r²SCAN+rVV10 gives monoclinic RbAl₂Br₈ in C2/m, No. 12 a ħω_p (intraband, unscreened) of 1.91 eV, a minimum Drude plasma frequency over polarization directions of 0.04 eV, an energy of the lowest-lying plasmon of 2.04 eV, a transparency bandwidth above the plasmon resonance of 4.58 eV, an opaque-surface solar absorptance α_sol of 78 % and a fraction of daylight transmitted by a 10-nm-thick film of 99 %.
r2SCAN gives hexagonal Mg₆In₂Al in P-62m, No. 189 a ħω_p (intraband, unscreened) of 6.29 eV, a minimum Drude plasma frequency over polarization directions of 5.67 eV, an energy of the lowest-lying plasmon of 11.75 eV, a Q_LSP (−ε′/ε″) at 633 nm of 1.1, an opaque-surface solar absorptance α_sol of 21 % and a fraction of daylight transmitted by a 10-nm-thick film of 12 %.
r2SCAN predicts that orthorhombic Mo₅Cr₃ in Cmmm, No. 65 has a ħω_p (intraband, unscreened) of 6.12 eV, a minimum Drude plasma frequency over polarization directions of 5.88 eV, an energy of the lowest-lying plasmon of 11.00 eV, an opaque-surface solar absorptance α_sol of 36 %, a fraction of daylight transmitted by a 10-nm-thick film of 13 % and an energy width ΔE of the hyperbolic window of 0.00 eV.
r2SCAN gives hexagonal LaMg₆In₄ in P-6m2, No. 187 a ħω_p (intraband, unscreened) of 3.56 eV, an energy of the lowest-lying plasmon of 11.30 eV, a Q_LSP (−ε′/ε″) at 633 nm of 0.40, an opaque-surface solar absorptance α_sol of 31 %, a fraction of daylight transmitted by a 10-nm-thick film of 16 % and an energy width ΔE of the hyperbolic window of 0.00 eV.
r2SCAN gives monoclinic YCuAg in C2/m, No. 12 a ħω_p (intraband, unscreened) of 4.29 eV, a minimum Drude plasma frequency over polarization directions of 3.43 eV, an energy of the lowest-lying plasmon of 10.81 eV, a Q_LSP (−ε′/ε″) at 633 nm of 0.55, an opaque-surface solar absorptance α_sol of 38 % and a fraction of daylight transmitted by a 10-nm-thick film of 36 %.
r2SCAN gives orthorhombic MgZnGa₂ in Cmcm, No. 63 a ħω_p (intraband, unscreened) of 7.13 eV, a minimum Drude plasma frequency over polarization directions of 6.39 eV, an energy of the lowest-lying plasmon of 13.44 eV, a Q_LSP (−ε′/ε″) at 633 nm of 0.44, an opaque-surface solar absorptance α_sol of 25 % and a fraction of daylight transmitted by a 10-nm-thick film of 8 %.
r2SCAN predicts that tetragonal LaPt₂GaGe in P4/nmm, No. 129 has a ħω_p (intraband, unscreened) of 4.53 eV, a minimum Drude plasma frequency over polarization directions of 2.91 eV, an energy of the lowest-lying plasmon of 14.15 eV, a Q_LSP (−ε′/ε″) at 633 nm of 0.16, an opaque-surface solar absorptance α_sol of 41 % and a fraction of daylight transmitted by a 10-nm-thick film of 38 %.
r2SCAN gives monoclinic Mg₂TiTaN₄ in P2/m, No. 10 a ħω_p (intraband, unscreened) of 4.17 eV, a minimum Drude plasma frequency over polarization directions of 2.90 eV, an energy of the lowest-lying plasmon of 1.58 eV, a transparency bandwidth above the plasmon resonance of 0.69 eV, an opaque-surface solar absorptance α_sol of 61 % and a fraction of daylight transmitted by a 10-nm-thick film of 79 %.
r2SCAN predicts that hexagonal BaPd₃Sn₂ in P6mm, No. 183 has a ħω_p (intraband, unscreened) of 3.77 eV, a minimum Drude plasma frequency over polarization directions of 3.02 eV, an energy of the lowest-lying plasmon of 10.78 eV, a Q_LSP (−ε′/ε″) at 633 nm of 0.20, an opaque-surface solar absorptance α_sol of 46 % and a fraction of daylight transmitted by a 10-nm-thick film of 35 %.
r2SCAN gives cubic Mo₃Zn₃N in Fd-3m, No. 227 a ħω_p (intraband, unscreened) of 2.42 eV, an energy of the lowest-lying plasmon of 17.28 eV, an opaque-surface solar absorptance α_sol of 44 %, a fraction of daylight transmitted by a 10-nm-thick film of 14 % and a mean imaginary part of the interband dielectric function from 800 to 2500 nm of 27.
r2SCAN predicts that CaNiRuAs2 in I-4m2 has a ħω_p (intraband, unscreened) of 3.54 eV, a minimum Drude plasma frequency over polarization directions of 3.14 eV, an energy of the lowest-lying plasmon of 17.94 eV, a Q_LSP (−ε′/ε″) at 633 nm of 0.01, an opaque-surface solar absorptance α_sol of 46 % and a fraction of daylight transmitted by a 10-nm-thick film of 32 %.
r2SCAN gives TiNi9As2 in P4/mmm a ħω_p (intraband, unscreened) of 2.63 eV, a minimum Drude plasma frequency over polarization directions of 1.81 eV, an energy of the lowest-lying plasmon of 17.62 eV, a Q_LSP (−ε′/ε″) at 633 nm of 0.30, an opaque-surface solar absorptance α_sol of 38 % and a fraction of daylight transmitted by a 10-nm-thick film of 19 %.
r²SCAN+rVV10 predicts that monoclinic Ca₂ScZrBi₄ in P2/m, No. 10 has a ħω_p (intraband, unscreened) of 2.89 eV, a minimum Drude plasma frequency over polarization directions of 2.20 eV, an energy of the lowest-lying plasmon of 14.47 eV, an opaque-surface solar absorptance α_sol of 57 %, a fraction of daylight transmitted by a 10-nm-thick film of 45 % and an energy width ΔE of the hyperbolic window of 0.00 eV.
r2SCAN predicts that hexagonal AuGaGe in P6₃mc, No. 186 has a ħω_p (intraband, unscreened) of 4.52 eV, a minimum Drude plasma frequency over polarization directions of 3.32 eV, an energy of the lowest-lying plasmon of 13.92 eV, an opaque-surface solar absorptance α_sol of 45 %, a fraction of daylight transmitted by a 10-nm-thick film of 21 % and an energy width ΔE of the hyperbolic window of 0.00 eV.
r2SCAN predicts that cubic YIrPdIn in F-43m, No. 216 has a ħω_p (intraband, unscreened) of 5.35 eV, an energy of the lowest-lying plasmon of 12.44 eV, a Q_LSP (−ε′/ε″) at 633 nm of 0.42, an opaque-surface solar absorptance α_sol of 38 %, a fraction of daylight transmitted by a 10-nm-thick film of 40 % and a mean imaginary part of the interband dielectric function from 800 to 2500 nm of 35.
r2SCAN gives tetragonal Co₂Pd in I4/mmm, No. 139 a ħω_p (intraband, unscreened) of 6.25 eV, a minimum Drude plasma frequency over polarization directions of 6.09 eV, a Q_LSP (−ε′/ε″) at 633 nm of 0.57, an opaque-surface solar absorptance α_sol of 31 %, a fraction of daylight transmitted by a 10-nm-thick film of 22 % and an energy width ΔE of the hyperbolic window of 0.00 eV.
r2SCAN predicts that monoclinic Zr₂NiAl in P2₁/m, No. 11 has a ħω_p (intraband, unscreened) of 2.99 eV, a minimum Drude plasma frequency over polarization directions of 2.18 eV, an energy of the lowest-lying plasmon of 16.13 eV, an opaque-surface solar absorptance α_sol of 44 %, a fraction of daylight transmitted by a 10-nm-thick film of 23 % and an energy width ΔE of the hyperbolic window of 0.00 eV.
r²SCAN+rVV10 predicts that cubic LaY₆Se₈ in Fm-3m, No. 225 has a ħω_p (intraband, unscreened) of 4.14 eV, an energy of the lowest-lying plasmon of 2.03 eV, a transparency bandwidth above the plasmon resonance of 0.00 eV, a Q_LSP (−ε′/ε″) at 633 nm of 0.31, an opaque-surface solar absorptance α_sol of 46 % and a fraction of daylight transmitted by a 10-nm-thick film of 85 %.
r2SCAN gives Pd5Pt4Al4 in I4/m a ħω_p (intraband, unscreened) of 4.59 eV, a minimum Drude plasma frequency over polarization directions of 4.45 eV, an energy of the lowest-lying plasmon of 17.91 eV, a Q_LSP (−ε′/ε″) at 633 nm of 0.38, an opaque-surface solar absorptance α_sol of 36 % and a fraction of daylight transmitted by a 10-nm-thick film of 27 %.
r2SCAN gives MgGaSi in Pnma a ħω_p (intraband, unscreened) of 5.88 eV, a minimum Drude plasma frequency over polarization directions of 3.60 eV, an energy of the lowest-lying plasmon of 14.69 eV, a Q_LSP (−ε′/ε″) at 633 nm of 0.29, an opaque-surface solar absorptance α_sol of 32 % and a fraction of daylight transmitted by a 10-nm-thick film of 16 %.
r²SCAN+rVV10 predicts that Y6WTe2 in P-62m has a ħω_p (intraband, unscreened) of 2.05 eV, a minimum Drude plasma frequency over polarization directions of 1.91 eV, an energy of the lowest-lying plasmon of 14.63 eV, a Q_LSP (−ε′/ε″) at 633 nm of 0.25, an opaque-surface solar absorptance α_sol of 47 % and a fraction of daylight transmitted by a 10-nm-thick film of 30 %.
r2SCAN predicts that La4IrSn2 in C2/m has a ħω_p (intraband, unscreened) of 2.32 eV, a minimum Drude plasma frequency over polarization directions of 1.99 eV, an energy of the lowest-lying plasmon of 11.92 eV, an opaque-surface solar absorptance α_sol of 50 %, a fraction of daylight transmitted by a 10-nm-thick film of 29 % and an energy width ΔE of the hyperbolic window of 0.00 eV.
r2SCAN predicts that tetragonal Ag₃ZnGa₁₂ in P4/mmm, No. 123 has a ħω_p (intraband, unscreened) of 9.33 eV, a minimum Drude plasma frequency over polarization directions of 8.95 eV, an energy of the lowest-lying plasmon of 13.65 eV, a Q_LSP (−ε′/ε″) at 633 nm of 1.9, an opaque-surface solar absorptance α_sol of 12 % and a fraction of daylight transmitted by a 10-nm-thick film of 10 %.
r2SCAN predicts that orthorhombic NbSi in P2₁2₁2₁, No. 19 has a ħω_p (intraband, unscreened) of 2.20 eV, a minimum Drude plasma frequency over polarization directions of 1.82 eV, an energy of the lowest-lying plasmon of 19.98 eV, an opaque-surface solar absorptance α_sol of 44 %, a fraction of daylight transmitted by a 10-nm-thick film of 21 % and an energy width ΔE of the hyperbolic window of 0.00 eV.
r2SCAN predicts that LaRuZn in P-62m has a ħω_p (intraband, unscreened) of 2.64 eV, a minimum Drude plasma frequency over polarization directions of 2.09 eV, an energy of the lowest-lying plasmon of 13.01 eV, a Q_LSP (−ε′/ε″) at 633 nm of 0.32, an opaque-surface solar absorptance α_sol of 35 % and a fraction of daylight transmitted by a 10-nm-thick film of 17 %.
r2SCAN gives orthorhombic Ba₂Au₃Sb in Fmmm, No. 69 a ħω_p (intraband, unscreened) of 2.82 eV, a minimum Drude plasma frequency over polarization directions of 1.05 eV, an energy of the lowest-lying plasmon of 8.60 eV, a Q_LSP (−ε′/ε″) at 633 nm of 0.09, an opaque-surface solar absorptance α_sol of 54 % and a fraction of daylight transmitted by a 10-nm-thick film of 42 %.
r2SCAN gives tetragonal Rh₄Pd₂Sn₂B in I4/mmm, No. 139 a ħω_p (intraband, unscreened) of 2.36 eV, a minimum Drude plasma frequency over polarization directions of 1.86 eV, an energy of the lowest-lying plasmon of 17.70 eV, a Q_LSP (−ε′/ε″) at 633 nm of 0.26, an opaque-surface solar absorptance α_sol of 37 % and a fraction of daylight transmitted by a 10-nm-thick film of 21 %.
r2SCAN gives LaZn2AsN in Cmcm a ħω_p (intraband, unscreened) of 5.02 eV, a minimum Drude plasma frequency over polarization directions of 1.41 eV, an energy of the lowest-lying plasmon of 13.64 eV, an opaque-surface solar absorptance α_sol of 50 % and an energy width ΔE of the hyperbolic window of 1.54 eV.
r2SCAN predicts that tetragonal Y₂Pd₃AuSn₄ in P-4m2, No. 115 has a ħω_p (intraband, unscreened) of 5.13 eV, a minimum Drude plasma frequency over polarization directions of 4.90 eV, an energy of the lowest-lying plasmon of 13.03 eV, a Q_LSP (−ε′/ε″) at 633 nm of 0.33, an opaque-surface solar absorptance α_sol of 41 % and a fraction of daylight transmitted by a 10-nm-thick film of 33 %.
r2SCAN gives orthorhombic Ni₅Si₂P₃ in Pbca, No. 61 a ħω_p (intraband, unscreened) of 2.54 eV, a minimum Drude plasma frequency over polarization directions of 1.71 eV, an energy of the lowest-lying plasmon of 20.81 eV, an opaque-surface solar absorptance α_sol of 44 %, a fraction of daylight transmitted by a 10-nm-thick film of 24 % and an energy width ΔE of the hyperbolic window of 0.00 eV.
r2SCAN predicts that rhombohedral Ba₂Mg₁₅Ag₂ in R-3m, No. 166 has a ħω_p (intraband, unscreened) of 3.64 eV, a minimum Drude plasma frequency over polarization directions of 3.10 eV, an energy of the lowest-lying plasmon of 9.55 eV, a Q_LSP (−ε′/ε″) at 633 nm of 1.1, an opaque-surface solar absorptance α_sol of 24 % and a fraction of daylight transmitted by a 10-nm-thick film of 27 %.
r2SCAN predicts that monoclinic PtCuAl₃ in P2₁/m, No. 11 has a ħω_p (intraband, unscreened) of 5.89 eV, a minimum Drude plasma frequency over polarization directions of 5.13 eV, an energy of the lowest-lying plasmon of 17.38 eV, a Q_LSP (−ε′/ε″) at 633 nm of 0.39, an opaque-surface solar absorptance α_sol of 35 % and a fraction of daylight transmitted by a 10-nm-thick film of 29 %.